{"compound": "tetragonal ordered Ga0.75Al0.25P", "space_group": "I-42m", "method": "HSE06", "lattice thermal conductivity along the a axis at 300 K from the Boltzmann transport equation with HSE06 [W m-1 K-1]": 57.99, "phononic thermal conductivity κ_ph parallel to the crystallographic b axis at 300 K from the BTE at the HSE06 level [W m-1 K-1]": 57.99, "HSE06 lattice thermal conductivity κ_lat in the c direction at 300 K from the phonon Boltzmann equation [W m-1 K-1]": 58.77, "phonon MFP at 50% of cumulative κ_L at 300 K from the HSE06 Boltzmann transport equation [nm]": 826.9, "mean phonon thermal conductivity κ_ph at 300 K for isotopically pure material (Boltzmann transport, HSE06) [W m-1 K-1]": 59.93, "τ_4ph⁻¹/τ_tot⁻¹ for heat-carrying phonons at T = 300 K (HSE06, Boltzmann equation) [%]": 8.0}
{"compound": "tetragonal trimanganese tetroxide", "space_group": "I4_1/amd", "measured": "thermal conductivity = 7.23 W/(m K) (ceramic, 310.9 K, bulk density 4.21 g/cm3), thermal conductivity = 7.23 W/(m K) (ceramic, 310.9 K, bulk density 4.21 g/cm3, not fully dense)", "method": "HSE06", "remark": "without scattering by spins", "lattice thermal conductivity along the a axis at 300 K from the Boltzmann transport equation with HSE06 [W m-1 K-1]": 15.45, "phononic thermal conductivity κ_ph parallel to the crystallographic b axis at 300 K from the BTE at the HSE06 level [W m-1 K-1]": 15.45, "HSE06 lattice thermal conductivity κ_lat in the c direction at 300 K from the phonon Boltzmann equation [W m-1 K-1]": 7.95, "mean phonon thermal conductivity κ_ph at 300 K for isotopically pure material (Boltzmann transport, HSE06) [W m-1 K-1]": 12.95, "lattice thermal conductivity along the most conductive direction at 300 K from the Boltzmann transport equation with HSE06 [W m-1 K-1]": 15.45}
{"compound": "monoclinic MnV4O12", "space_group": "C2", "method": "HSE06", "remark": "without scattering by spins", "lattice thermal conductivity along the a axis at 300 K from the Boltzmann transport equation with HSE06 [W m-1 K-1]": 1.72, "phononic thermal conductivity κ_ph parallel to the crystallographic b axis at 300 K from the BTE at the HSE06 level [W m-1 K-1]": 1.52, "HSE06 lattice thermal conductivity κ_lat in the c direction at 300 K from the phonon Boltzmann equation [W m-1 K-1]": 2.19, "mean phonon thermal conductivity κ_ph at 300 K for isotopically pure material (Boltzmann transport, HSE06) [W m-1 K-1]": 1.76, "lattice thermal conductivity along the most conductive direction at 300 K from the Boltzmann transport equation with HSE06 [W m-1 K-1]": 2.21}